| Crystal | Space group | Functional | Absorption of a small sphere in water (400 to 700 nm) [μm²/μm³] | Absorption of a small sphere in water (700 to 1350 nm) [μm²/μm³] |
|---|---|---|---|---|
| Sr₃IrCu | Pmmn | r²SCAN | 21 | 8.8 |